Task: estimate the DFT-r2SCAN result for the (121) facet of Hf3Ni4Ge4 (Immm, #71).
Answer: non-dissociative NH3 adsorption energy with the r2SCAN functional -1.44 eV